With r2SCAN+U, we obtain for BaCeInBr6 (space group P-31c) a zz component of the Ba electric-field-gradient tensor in its principal axis system of 4.66 ×10²¹ V/m², a η_Q(Ba) of 0.00, a magnitude of e²qQ/h at the Ba site of 26.6 MHz, a maximum barium nuclear quadrupole resonance (NQR) frequency of 13.3 MHz, a zz component of the In electric-field-gradient tensor in its principal axis system of 1.22 ×10²¹ V/m² and a η_Q(In) of 0.00.

Calculations on Ca3Ni3In (space group Cmcm) with DFT (r2SCAN) yield a zz component of the In electric-field-gradient tensor in its principal axis system of 15.9 ×10²¹ V/m², a η_Q(In) of 0.39, a magnitude of e²qQ/h at the In site of 297 MHz and a maximum indium nuclear quadrupole resonance (NQR) frequency of 49.0 MHz.